With SCAN+rVV10, we obtain for rhombohedral BaSnO<sub>3</sub> (barium stannate) (space group R-3, No. 148) a cell volume (hexagonal axes) of 480.6 Å³ and a number of atoms in the cell of 30.
Calculations on cubic ZrIrCuSn (space group F-43m, No. 216) with r2SCANh yield a cell volume of 268.8 Å³ and a number of formula units Z of 4.
Calculations on tetragonal BaCaO2 (space group P4/mmm) with DFT-LDA yield a cell volume of 68.31 Å³ and a number of formula units Z of 1.
Calculations on hexagonal LiBeN (space group P6<sub>3</sub>/mmc, No. 194) with DFT (PBE) yield a cell volume of 47.16 Å³, a number of atoms in the cell of 6 and a volume per atom of 7.860 Å³.
Calculations on trigonal CdZn<sub>2</sub>Sb<sub>2</sub> (space group P-3m1, No. 164) with DFT (PBEsol) yield a cell volume (5 atoms) of 116.6 Å³.
With DFT (PBEsol), we obtain for δ-AuSn (space group P6<sub>3</sub>/mmc, No. 194) a cell volume of 90.19 Å³ and a number of formula units Z of 2.
Calculations on rhombohedral CsNbF<sub>6</sub> (cesium hexafluoroniobate) (space group R-3, No. 148) with DFT (PBE) yield a cell volume (hexagonal axes, 24 atoms) of 490.3 Å³.
Calculations on orthorhombic Mg<sub>6</sub>In<sub>2</sub>Ga (space group Immm, No. 71) with DFT (PBEsol) yield a cell volume of 386.2 Å³ and a number of formula units Z of 2.
With DFT (PBE), we obtain for ZrSi5C3Ge3 (space group P3m1) a cell volume of 182.9 Å³ and a number of formula units Z of 1.
Calculations on wurtzite BeSe (space group P63mc) with DFT (PBEsol) yield a cell volume of 67.76 Å³, a number of atoms in the cell of 4 and a volume per atom of 16.94 Å³.
With WC, we obtain for tetragonal Hf<sub>2</sub>Zn (space group I4/mmm, No. 139) a cell volume (Z = 2) of 114.5 Å³.
With DFT-LDA, we obtain for InAg2Sb (space group P4/mmm) a cell volume (Z = 1) of 88.70 Å³.
With PET-OMat-S (machine-learned potential), we obtain for tetragonal GaAl<sub>2</sub>As<sub>3</sub> (space group I-4m2, No. 119) a cell volume of 283.6 Å³, a number of atoms in the cell of 12 and a volume per atom of 23.63 Å³.
With r2SCAN+rVV10, we obtain for CoS2 (space group P-3m1) a cell volume (Z = 1) of 44.73 Å³ and a volume per atom of 14.91 Å³.
Calculations on CsCuCdSe2 (space group I-4m2) with r2SCAN+rVV10 yield a cell volume of 265.3 Å³ and a number of atoms in the cell of 10.
With PW91, we obtain for rock-salt hafnium nitride (space group Fm-3m, No. 225) a cell volume (Z = 4) of 94.27 Å³ and a volume per atom of 11.78 Å³.